DFT results

MgTa2Se4 [Pnnm]
functional: SOGGA
volume of the unit cell: 277.4 Å³
number of atoms in the cell: 14

Fe2CoNi [P4/mmm]
functional: PBEsol
cell volume (12 atoms): 129.4 Å³

hafnium orthosilicate (HfSiO4) [I4_1/amd]
functional: SevenNet-0 (machine-learned potential)
unit cell volume: 263.6 Å³
number of atoms in the cell: 24

Mn7Ga2O6 [C2/m]
functional: PET-OMat-S (machine-learned potential)
volume of the conventional unit cell (30 atoms): 446.5 Å³

CdZn3S4 [P3m1]
functional: Stillinger-Weber (force field)
cell volume: 335.4 Å³
number of atoms in the cell: 16
volume per atom: 20.96 Å³

La2AuCuGe2 [P-6m2]
functional: SOGGA
unit cell volume (6 atoms): 131.8 Å³

FeCo2Zn3 [Cmmm]
functional: PBEsol
volume of the conventional unit cell (12 atoms): 141.5 Å³
volume per atom: 11.79 Å³

Cs4Pb4Sn5 [I4mm]
functional: PBE
unit cell volume (26 atoms): 1248 Å³

V6MoRh [Cmmm]
functional: PBEsol
volume of the unit cell: 211.2 Å³
number of atoms in the cell: 16

B1 lead(II) selenide
functional: PET-OMAD-S (machine-learned potential)
conventional cell volume (8 atoms): 227.5 Å³

delafossite LaCuO2 [R-3m]
functional: r²SCAN
volume of the unit cell (hexagonal axes): 216.8 Å³
number of formula units Z: 3

Ni3Ag3Sn2 [P4mm]
functional: PBEsol
volume of the conventional unit cell: 121.8 Å³
number of formula units Z: 1
volume per atom: 15.23 Å³

Mg2AuAlTe4 [I-42m]
functional: PBEsol
cell volume V: 500.9 Å³
number of formula units Z: 2

HfTiZr2S6Se2 [Cm]
functional: rVV10
unit cell volume: 551.4 Å³
number of atoms in the cell: 24

calcium hexaboride (CaB6) [Pm-3m]
functional: r²SCAN+D3(BJ)
volume of the unit cell: 70.16 Å³
number of formula units Z: 1
volume per atom: 10.02 Å³

La2Ti2O3Se2 [I4/mmm]
functional: r²SCAN
unit-cell volume (Z = 2): 317.3 Å³

La4MnFe3Si4 [P-4m2]
functional: MACE-MPA-0 (machine-learned potential)
volume of the conventional unit cell (12 atoms): 237.7 Å³
volume per atom: 19.81 Å³

Te3SeO12 [R-3]
functional: r²SCAN+rVV10
unit cell volume (hexagonal axes): 518.9 Å³
number of atoms in the cell: 48

CuAl2 [I4/mmm]
functional: PET-OMat-S (machine-learned potential)
volume of the conventional unit cell (6 atoms): 87.01 Å³
volume per atom: 14.50 Å³

HfIr2B2 [I4/mmm]
functional: MACE-MPA-0 (machine-learned potential)
conventional cell volume (Z = 2): 122.3 Å³

K2TaSbO6 [P23]
functional: r²SCAN
conventional cell volume (Z = 6): 903.0 Å³

Pd2BiTe [P-6m2]
functional: r²SCAN
unit cell volume: 88.80 Å³
number of atoms in the cell: 4
volume per atom: 22.20 Å³

WTiGe2 [P-6m2]
functional: r²SCAN
unit cell volume (4 atoms): 63.35 Å³

Ca2GdTaO6 [P21/c]
functional: r²SCAN
conventional cell volume (Z = 2): 265.8 Å³
volume per atom: 13.29 Å³